RbSb(BF4)F3 in P213, cubic, gap: HSE06, wavelength: 193, thickness: 500 | r2SCAN with independent particles and HSE06's gap, at 193 nm | sub-direct-gap refractive index n(193 nm): 1.67 | optical birefringence at λ = 193 nm (provided ħω is below the direct bandgap): 0.000